First-principles data

We ran DFT (r2SCAN) on Al2MoO6 (P-31m) and found that its volume of the unit cell (9 atoms) is 83.52 Å³ and its volume per atom is 9.280 Å³.
When Zn3Cd2In2S8 (F222) is calculated with hybrid DFT (HSE06), the volume of the unit cell is 1406 Å³, the number of formula units Z is 4 and the volume per atom is 23.44 Å³.
We ran rev-vdW-DF2 on B2NP (Pmm2) and found that its unit-cell volume (Z = 2) is 99.54 Å³ and its volume per atom is 12.44 Å³.
We ran EAM (force field) on TiAu$_{2}$Al (Fm-3m) and found that its unit cell volume (16 atoms) is 285.9 Å³.
When Ti$_{2}$Ru$_{4}$PtAl$_{3}$ (R3m) is calculated with DFT-PBEsol, the volume of the conventional unit cell (hexagonal axes) is 410.8 Å³, the number of atoms in the cell is 30 and the volume per atom is 13.69 Å³.
When CaSnO$_{3}$ (R3c) is calculated with hybrid DFT (HSE06), the cell volume (hexagonal axes) is 378.2 Å³ and the number of atoms in the cell is 30.
We ran BEEF-vdW on Ag3Cu3Ga2 (Pmmm) and found that its unit cell volume (8 atoms) is 125.3 Å³.
When ThHfO$_{4}$ (P2/c) is calculated with DFT (r2SCAN), the conventional cell volume is 162.8 Å³ and the number of atoms in the cell is 12.